[r2SCAN meta-GGA] ZrCuAgAl in F-43m, No. 216: wavelength at the reflectance minimum = 400 nm, R_min at the reflectivity dip = 38 %
[r2SCAN meta-GGA] Y3Ru in Cmcm, No. 63: wavelength at the reflectance minimum = 560 nm, R_min at the reflectivity dip = 51 %